MoPt2Ag (space group P4/mmm) by r2SCAN → elastic constant (C11) 373 GPa, elastic constant (C12) 105 GPa, elastic constant (C13) 156 GPa, elastic constant (C33) 277 GPa, elastic constant (C44) 84.4 GPa, elastic constant (C66) 70.0 GPa
Sc2CuAg (space group Fm-3m, #225) by r2SCAN → elastic constant (C11) 130 GPa, elastic constant (C12) 73.7 GPa, elastic constant (C44) 47.1 GPa
Nb2Co3Ga2 (space group R3m, #160) by r2SCAN → elastic constant (C11) 320 GPa, elastic constant (C12) 132 GPa, elastic constant (C13) 115 GPa, elastic constant (C33) 323 GPa, elastic constant (C44) 93.3 GPa, elastic constant (C14) -10.4 GPa
Ca8In2Ga (space group C2/m, #12) by r2SCAN → elastic constant (C11) 48.1 GPa, elastic constant (C12) 13.3 GPa, elastic constant (C13) 14.0 GPa, elastic constant (C22) 62.8 GPa, elastic constant (C23) 18.1 GPa, elastic constant (C33) 49.5 GPa
TiIr4Zn2Ga (space group P4/mmm) by r2SCAN → elastic constant (C11) 405 GPa, elastic constant (C12) 143 GPa, elastic constant (C13) 192 GPa, elastic constant (C33) 357 GPa, elastic constant (C44) 129 GPa, elastic constant (C66) 97.4 GPa
GaTaO4 (space group C2/m, #12) by r2SCAN → elastic constant (C46) -4.4 GPa
AuTeBr8 (space group P-1) by r²SCAN+rVV10 → elastic constant (C24) 2.4 GPa, elastic constant (C25) 0.2 GPa, elastic constant (C26) -2.0 GPa, elastic constant (C34) 1.3 GPa, elastic constant (C35) 0.2 GPa, elastic constant (C36) 0.5 GPa
Th2N2Te (space group I4/mmm, #139) by r2SCAN → elastic constant (C11) 199 GPa, elastic constant (C12) 54.5 GPa, elastic constant (C13) 41.4 GPa, elastic constant (C33) 115 GPa, elastic constant (C44) 18.8 GPa, elastic constant (C66) 85.8 GPa
CaNiSi3 (space group Cmmm) by r2SCAN → elastic constant (C11) 208 GPa, elastic constant (C12) 63.6 GPa, elastic constant (C13) 39.8 GPa, elastic constant (C22) 264 GPa, elastic constant (C23) 48.5 GPa, elastic constant (C33) 177 GPa
FeGa2(PO4)3 (space group C2, #5) by r²SCAN+U → elastic constant (C46) -5.4 GPa
Ca2Ag3Zn4Al (space group P-4m2) by r2SCAN → elastic constant (C11) 61.7 GPa, elastic constant (C12) 62.6 GPa, elastic constant (C13) 62.3 GPa, elastic constant (C33) 95.2 GPa, elastic constant (C44) 20.0 GPa, elastic constant (C66) 22.3 GPa
TiCuAuZn (space group F-43m, #216) by r2SCAN → elastic constant (C11) 154 GPa, elastic constant (C12) 146 GPa, elastic constant (C44) 75.2 GPa
Y2Mn3RuGe4 (space group P-4m2, #115) by r2SCAN → elastic constant (C11) 179 GPa, elastic constant (C12) 63.6 GPa, elastic constant (C13) 66.8 GPa, elastic constant (C33) 186 GPa, elastic constant (C44) 67.2 GPa, elastic constant (C66) 67.9 GPa
C24H31BN9Tl (space group R3m, #160) by r²SCAN+rVV10 (remark: elastically unstable) → elastic constant (C11) 23.1 GPa, elastic constant (C12) 15.8 GPa, elastic constant (C13) 2.7 GPa, elastic constant (C33) 25.0 GPa, elastic constant (C44) 0.4 GPa, elastic constant (C14) -3.2 GPa
G-phase Nb6Fe16Si7 (space group Fm-3m) by r2SCAN → elastic constant (C11) 284 GPa, elastic constant (C12) 129 GPa, elastic constant (C44) 94.8 GPa
Ba2Rh2Sn (space group C2/c) by r2SCAN → elastic constant (C11) 89.3 GPa, elastic constant (C12) 41.6 GPa, elastic constant (C13) 49.0 GPa, elastic constant (C22) 72.9 GPa, elastic constant (C23) 44.2 GPa, elastic constant (C33) 91.9 GPa
Ba4IrAg (space group C2/c) by r2SCAN → elastic constant (C44) 1.5 GPa, elastic constant (C55) 13.8 GPa, elastic constant (C66) 7.3 GPa, elastic constant (C15) -1.4 GPa, elastic constant (C25) -2.2 GPa, elastic constant (C35) -3.7 GPa
BaFeP2O7 (space group P21/c) by r²SCAN+U → elastic constant (C44) 34.2 GPa, elastic constant (C55) 38.2 GPa, elastic constant (C66) 45.7 GPa, elastic constant (C15) 13.1 GPa, elastic constant (C25) 10.1 GPa, elastic constant (C35) -0.9 GPa
Bi2Co2O7 (space group Fd-3m, #227) by r²SCAN+U → elastic constant (C11) 335 GPa, elastic constant (C12) 129 GPa, elastic constant (C44) 99.3 GPa
La6PtAg5 (space group Cmmm, #65) by r2SCAN → elastic constant (C11) 79.0 GPa, elastic constant (C12) 47.9 GPa, elastic constant (C13) 49.3 GPa, elastic constant (C22) 83.9 GPa, elastic constant (C23) 48.5 GPa, elastic constant (C33) 80.9 GPa
CuCrZrS4 (space group Cm) by r2SCAN → elastic constant (C46) -0.7 GPa
C11H12ClNO4 (space group P-1, #2) by r²SCAN+rVV10 → elastic constant (C24) 0.2 GPa, elastic constant (C25) -0.9 GPa, elastic constant (C26) 3.2 GPa, elastic constant (C34) 3.6 GPa, elastic constant (C35) -9.4 GPa, elastic constant (C36) 2.1 GPa
SmTe2 (space group P4/nmm, #129) by r²SCAN+rVV10 → elastic constant (C11) 95.8 GPa, elastic constant (C12) 61.0 GPa, elastic constant (C13) 34.5 GPa, elastic constant (C33) 120 GPa, elastic constant (C44) 29.8 GPa, elastic constant (C66) 29.4 GPa
Ti2AgSn (space group P4/mmm) by r2SCAN → elastic constant (C11) 163 GPa, elastic constant (C12) 94.7 GPa, elastic constant (C13) 79.4 GPa, elastic constant (C33) 185 GPa, elastic constant (C44) 80.4 GPa, elastic constant (C66) 84.7 GPa